Calculated properties

| formula | space group | system | theory | remark | formation energy [eV] |
|---|---|---|---|---|---|
| Ga2PSb | P1, triclinic | neutral V_Sb (site 1 of 3), 24-atom supercell, referenced to the pure elements | DFT (PBEsol) | - | 2.20 |
| vanadium trifluoride oxide (VOF3) | - | neutral v_O in a sheet, 40-atom supercell, referenced to the pure elements | DFT-LDA | doubtful: it includes the strain energy of another functional's geometry | 3.23 |
| BiTa7O19 | P-6c2 | neutral O vacancy, site 4h at 1/3 2/3 0.17, O-rich | DFT (r2SCAN) | - | 4.69 |
| Pb3SnTe4 | Cmmm, orthorhombic | neutral V_Te (next to 5 Pb and 1 Sn), 32-atom supercell, referenced to the pure elements | r²SCAN+rVV10 | - | 2.43 |
| Ag4CdGe2S7 | Cc, monoclinic | neutral V_Cd, Cd-rich | DFT (r2SCAN) | - | 2.92 |
| Hf6BGe2 | P31m, trigonal | neutral V_Hf (11-fold site), 27-atom supercell, referenced to the pure elements | PET-OMat-S (machine-learned potential) | - | 2.88 |
| NdPdSb | P63/mmc, hexagonal | neutral V_Pd, Pd-rich | DFT (r2SCAN) | Another defect let the crystal relax to a form that is 7 meV per atom lower, so the crystal may be unstable, though in a metal so small a gain may come from the sampling of k-points | 0.98 |
| Ca3Ir2Ga | R-3c, rhombohedral | neutral V_Ir, 24-atom supercell, referenced to the pure elements | DFT-LDA | doubtful: it includes the strain energy of another functional's geometry | 1.18 |
| Ba3Nb5O15 | P4/mbm, tetragonal | neutral V_Nb, Wyckoff 8j, x = 0.08, y = 0.21, z = 0.5, niobium-rich growth | DFT (r2SCAN) | - | 4.99 |
| Ca5Pd2 | C2/c, monoclinic | neutral V_Pd, Pd-rich | DFT (r2SCAN) | - | 1.86 |
| Ca3Ag4Al7 | P-1, triclinic | neutral V_Ca (17-fold site), 28-atom supercell, referenced to the pure elements | DFT (PBEsol) | - | 2.59 |
| ZrCuGaGe | P4/nmm | neutral H interstitial, 32-atom cell, from the pure elements | r²SCAN+SOC | doubtful: it includes the strain energy of another functional's geometry | 0.24 |
| Zr3N2 | R-3c, rhombohedral | neutral V_N, 30-atom supercell, Zr-rich conditions | optB88-vdW | doubtful: it includes the strain energy of another functional's geometry | 0.07 |
| Ca3Pt2Zn | Pnma, orthorhombic | neutral V_Pt, Pt-rich | DFT (r2SCAN) | - | 2.01 |
| Ra2ZrSnO6 | Fm-3m | neutral Ra-on-Zr antisite, 40-atom cell, from the pure elements | mBEEF | - | 11.22 |
| diiridium trisulfide (Ir2S3) | Pbcn, orthorhombic | neutral V_Ir, Ir-rich | DFT (r2SCAN) | - | 2.95 |